Formula & Symmetry & Theory & Cell volume V [Å³] & Number of formula units Z & Volume per atom [Å³] \\
\hline
Al2Ti7O15 & C2/m & r2SCAN+U & 505.0 & 2 & 10.52 \\